r²SCAN with HSE06 band edges gives sulfur-site nitrogen in chalcopyrite GaCuS₂ (space group I4̄2d) (in the growth limit that most favours this defect) (remark: further charges may be stable) a defect formation energy of the 0 charge state for EF at the valence band edge of 2.15 eV and a defect formation energy of the -1 charge state for EF at the valence band edge of 2.65 eV. OFR2 gives Hf2Zr3N4 (space group P-3m1) a density of electronic states g(E) within roughly 0.2 eV on either side of the Fermi level of 0.473 states/eV per atom. r2SCAN meta-GGA gives a neutral titanium-on-aluminum antisite defect in TiRu₃Al₂ intermetallic (space group P4/mmm) (supercell of 24 atoms) a density of electronic states g(E) within roughly 0.4 eV on either side of the Fermi level of 0.547 states/eV per atom. HISS+SOC predicts that MoCu2Ag (space group P4/mmm) has a computed energy gap of 0.00 eV.